Calculated properties

- MgIn3 (I4/mmm, tetragonal): r²SCAN energy above hull (E_hull) 19 meV atom⁻¹, cohesive energy of the solid 2.29 eV per atom, total DOS at the Fermi energy 0.36 per eV per atom, unrenormalized Sommerfeld coefficient γ0 3.40 mJ/(mol K²), ρ 6.29 g/cm³
- SrPd(SeO3)2 (C2/c): r²SCAN vib. entropy (50 K) 28 J/(mol K), vib. entropy (100 K) 79 J/(mol K), vib. entropy (200 K) 169 J/(mol K), vib. entropy (298 K) 240 J/(mol K), vib. entropy (600 K) 390 J/(mol K), vib. entropy (1000 K) 511 J/(mol K)
- RuPdGaAl (Pmmm, orthorhombic): r²SCAN energy above hull (E_hull) 26 meV atom⁻¹, cohesive energy of the solid 4.91 eV per atom, total DOS at the Fermi energy 0.27 per eV per atom, unrenormalized Sommerfeld coefficient γ0 2.56 mJ/(mol K²), ρ 9.23 g/cm³
- NiAu4Cu3 (Pmmm, orthorhombic): PBEsol+DMFT γel 10.920 mJ/(mol K²)